## TiPtSi (Pnma), no spin
r²SCAN results
density: 10.17 g/cm³
cohesive energy: 6.08 eV/atom
states at Fermi level: 0.14 per eV per atom